Pb2ZrSnO6 (space group R3, rhombohedral) was studied in r2SCANh, where its cell volume (hexagonal axes) equals 419.4 Å³ and its number of formula units Z equals 3.
NbFeCo3Cu3 (space group P-4m2, tetragonal) was studied in SevenNet-l3i5 (machine-learned potential), where its unit cell volume (8 atoms) equals 96.48 Å³.